Computed values

We ran r²SCAN on rock-salt CdTe (+0.75% (111) biaxial strain) and found that its computed energy band gap is 0.00 eV. When unstrained CdTe (F-43m) is measured, the band gap is 1.45 eV (298 K).
We ran r²SCAN on BaCeCrN₄ in P2₁/m and found that its energy above the hull (EAH) is 8 meV/atom, its cohesive energy (E_coh) is 5.22 eV atom⁻¹ and its density is 5.54 g/cm3.
We ran r²SCAN+U on BaTm₂NiO₅ in Immm (at T = 300 K) and found that its wavenumber below which modes carry 50% of the heat in a polycrystal with 100 nm grains is 79 cm-1 and its wavenumber below which modes carry 90% of the heat in a polycrystal with 100 nm grains is 303 cm-1.
We ran HSE06 on CuCr(PO₄)₂ in P2₁/m and found that its computed energy band gap is 0.65 eV.
When WMoTeSeS₂ in P3m1 is calculated with r²SCAN+rVV10, the density of states at the Fermi level with spin-orbit coupling is 0.07 per eV per atom.
When C6H8CoO4 in C2/c is calculated with r²SCAN+rVV10, the bulk-to-shear modulus ratio is 2.25, the longitudinal wave velocity is 5.35 km s⁻¹, the transverse wave speed cT is 2.83 km s⁻¹, the mean sound speed is 3.16 km s⁻¹, the Debye temperature θD is 454 K and the glass limit of κ_lat is 1.4 W/mK.
When a neutral Pt vacancy (site 3 of 4) in V2Pt9Ag in P4/mmm (24-atom cell) is calculated with r²SCAN, the density of states N(E) averaged over approximately EF ± 0.4 eV is 0.864 states/eV per atom, the near-EF spin polarization is 27.91 % and the largest local magnetic moment (spin contribution) is 1.508 μB.
When AgMnF₆ in I4/mmm is calculated with r²SCAN+U, the Mn–F nearest-neighbor distance is 1.79 Å and the Ag–F nearest-neighbor distance is 2.08 Å.
When a tetragonal SnO₂(110)/orthorhombic Sr₂Nb₂O₇(010) junction, fit 2 is calculated with r²SCAN+rVV10 with HSE06 band edges, the valence-band offset (film minus the substrate) is -1.33 eV and the conduction-band offset (film minus the substrate) is -2.53 eV.
When BaAg2Sn2 in C2/m is calculated with r²SCAN, the real part of the dielectric function at 633 nm is 3.0 and the imaginary permittivity ε″ at 633 nm is 13.
We ran HSE06 on MgAl2GeO6 in R3 and found that its computed energy band gap is 6.11 eV.
When K₂CdSnTeSeS₂ in P1 is calculated with r²SCANh, the optical dielectric constant is 4.94, the lowest optical phonon frequency ω_opt(Γ) is 40 cm-1 and the maximum zone-center phonon frequency with LO-TO splitting is 357 cm-1.
We ran rVV10 on C₆Br₄F₈N₂O₆ in P1̄ and found that its enthalpy of formation is -0.76 eV atom⁻¹.
When Mg2ScZn in F-43m is calculated with MS2, the density of states N(E) averaged over approximately EF ± 0.2 eV is 0.432 states/eV per atom and the mean carrier speed at the Fermi energy is 6.103 10⁵ m/s.
We ran r²SCAN on Sr₂MgAl₇ in P4̄m2 and found that its bulk elastic modulus is 54 GPa.
When HfNb2AlC2 in P63/mmc is calculated with r²SCAN, the CIELAB lightness L* is 74, the a* coordinate in CIELAB color space is 3, the colour coordinate b* is 2 and the CIELAB chroma C* is 4.
When C₃H₅N₃O₂ in Pna2₁ is calculated with r²SCAN+rVV10, the electron occupation of the 2p subshell per nitrogen atom is 3.5 and the mean energy of the filled nitrogen 2p states measured from the valence band edge is -6.06 eV.
We ran rVV10 on Hf₂MnFeIr₂Al₂ in P4̄m2 (remark: without LO-TO splitting) and found that its highest optical phonon frequency at Γ is 312 cm-1.
We ran r²SCAN on ordered Zr₃In₀.₅Ga₀.₅ in Pm3̄ and found that its PDOS(EF) of zirconium 4d orbitals per eV per atom of Zr is 1.19, its PDOS(EF) of indium 5s orbitals per eV per atom of In is 0.032, its PDOS(EF) of indium 5p orbitals per eV per atom of In is 0.35, its PDOS(EF) of gallium 4s orbitals per eV per atom of Ga is 0.034 and its PDOS(EF) of gallium 4p orbitals per eV per atom of Ga is 0.33.
We ran PBEsol+DMFT on WIrCo₂(0 0 1) surface in Cmcm (d_slab = 8.3 Å) and found that its largest persistent d-electron local moment in the paramagnet is 0.512 μB, its instantaneous d-shell moment (maximum over sites) is 1.548 μB and its quasiparticle mass renormalization is 1.649.
When CuSnIrS4 in Imma is calculated with r²SCAN+SOC (remark: The undoped crystal's own electrons and holes change the coefficient by 10 μV/K or more up to 10¹⁹ per cm³ at 900 K, and the second set's often at heavier doping and lower temperature too. Those values hang on the gap, and on giving electrons and holes the same relaxation time. r2SCAN usually makes a gap too narrow. HSE06 gives these bands a gap of 1.54 eV), the ratio of electrical conductivity to relaxation time at 600 K without doping is 0.00072 ×10¹⁸ per Ω m s and the ratio of electrical conductivity to relaxation time at 900 K without doping is 0.028 ×10¹⁸ per Ω m s.
When KAlTiGeO₆ in C2 is calculated with r²SCAN, the EST (electron) is 1.04 eV, the self-trapped electron level depth is 2.30 eV and the small electron polaron binding energy on a metal or metalloid site is 1.04 eV.
We ran r²SCAN on HfZr₂Zn₆ in P6/mmm and found that its PDOS(EF) of hafnium 5d orbitals per eV per atom of Hf is 1.38, its PDOS(EF) of zirconium 4d orbitals per eV per atom of Zr is 1.56 and its PDOS(EF) of zinc 3d orbitals per eV per atom of Zn is 0.024.
When Lu₄AlSiNO₈ in P2₁/c is calculated with HSE06, the computed direct gap Eg,dir is 5.260 eV, the modulus of rigidity (Hill average) is 72.13 GPa, the Young's modulus (Voigt–Reuss–Hill average) is 187.0 GPa, the VRH Poisson's ratio is 0.297, the aggregate compressional wave velocity VP is 5.696 km s⁻¹ and the transverse elastic wave velocity in the polycrystal is 3.063 km s⁻¹.